{"formula": "BaIrAuSb2", "sg": "P4/nmm", "xc": "r2SCAN+rVV10", "volume of the conventional unit cell (Z = 2) [Å³]": 243.4}
{"formula": "Al16Ti7RuO40", "sg": "Fmm2", "xc": "r²SCAN", "volume of the conventional unit cell [Å³]": 2606, "number of formula units Z": 4, "volume per atom [Å³]": 10.18}
{"formula": "LaPt3", "sg": "Pm-3m", "xc": "LDA", "volume of the conventional unit cell (Z = 1) [Å³]": 71.23, "volume per atom [Å³]": 17.81}
{"formula": "PmRhTeO6", "sg": "P-31c", "xc": "r²SCAN", "volume of the conventional unit cell [Å³]": 237.2, "number of atoms in the cell": 18}
{"formula": "Hf3NbO8", "sg": "Cmmm", "xc": "PBEsol", "volume of the conventional unit cell (Z = 2) [Å³]": 253.3}
{"formula": "Sn2SeO3", "sg": "R-3m", "xc": "SevenNet-l3i5 (machine-learned potential)", "volume of the conventional unit cell (hexagonal axes, Z = 6) [Å³]": 630.3}
{"formula": "V2O5 (vanadium pentoxide)", "sg": "Fdd2", "xc": "r²SCAN", "volume of the conventional unit cell [Å³]": 1062, "number of formula units Z": 8, "volume per atom [Å³]": 18.96}
{"formula": "Nb2Mn", "sg": "I4/mcm", "xc": "OFR2", "remark": "doubtful", "volume of the conventional unit cell [Å³]": 189.8, "number of atoms in the cell": 12}
{"formula": "Ba3V4O13", "sg": "C2/c", "xc": "r2SCAN+U", "volume of the conventional unit cell [Å³]": 1352, "number of atoms in the cell": 80, "volume per atom [Å³]": 16.90}
{"formula": "V4AlSi2As5", "sg": "Cmm2", "xc": "r²SCAN", "volume of the conventional unit cell (Z = 2) [Å³]": 355.0, "volume per atom [Å³]": 14.79}
{"formula": "La6Ru2Zn", "sg": "C2/m", "xc": "r²SCAN", "volume of the conventional unit cell [Å³]": 505.6, "number of formula units Z": 2}
{"formula": "CsCuCdS2", "sg": "C2221", "xc": "r2SCAN+rVV10", "volume of the conventional unit cell (20 atoms) [Å³]": 520.2}
{"formula": "ordered Ta0.75Nb0.25C", "sg": "P4/mmm", "xc": "PET-OMat-S (machine-learned potential)", "volume of the conventional unit cell [Å³]": 90.22, "number of atoms in the cell": 8}
{"formula": "HfPtS2Se2", "sg": "Pm", "xc": "r2SCAN+rVV10", "volume of the conventional unit cell [Å³]": 131.7, "number of atoms in the cell": 6, "volume per atom [Å³]": 21.95}
{"formula": "NH4TlCl4", "sg": "I41/a", "xc": "r2SCAN+rVV10", "volume of the conventional unit cell (Z = 4) [Å³]": 739.6}
{"formula": "NaRhS2", "sg": "P-3m1", "xc": "BEEF-vdW", "volume of the conventional unit cell [Å³]": 72.97, "number of formula units Z": 1}
{"formula": "ZrMnIr2", "sg": "P4/mmm", "xc": "r²SCAN", "volume of the conventional unit cell [Å³]": 63.20, "number of formula units Z": 1, "volume per atom [Å³]": 15.80}
{"formula": "HfSiW2O10", "sg": "Pmm2", "xc": "PBEsol", "volume of the conventional unit cell [Å³]": 172.9, "number of formula units Z": 1}
{"formula": "Sr2GeTcO6", "sg": "Cmmm", "xc": "r2SCAN+rVV10", "volume of the conventional unit cell (40 atoms) [Å³]": 466.0}
{"formula": "BeHg3S4", "sg": "I-42m", "xc": "rVV10", "volume of the conventional unit cell [Å³]": 371.2, "number of formula units Z": 2}
{"formula": "Mg4STe2Se", "sg": "Pm", "xc": "HISS", "volume of the conventional unit cell [Å³]": 229.2, "number of atoms in the cell": 8}
{"formula": "BaTiSe3 (barium titanium selenide)", "sg": "Cmc21", "xc": "r2SCAN+rVV10", "volume of the conventional unit cell [Å³]": 516.2, "number of formula units Z": 4}
{"formula": "KIn3Br4", "sg": "R3m", "xc": "r2SCAN+rVV10", "volume of the conventional unit cell (hexagonal axes) [Å³]": 782.4, "number of atoms in the cell": 24, "volume per atom [Å³]": 32.60}
{"formula": "Ba6Rh2PdAu", "sg": "R3", "xc": "r²SCAN", "volume of the conventional unit cell (hexagonal axes) [Å³]": 1168, "number of formula units Z": 3}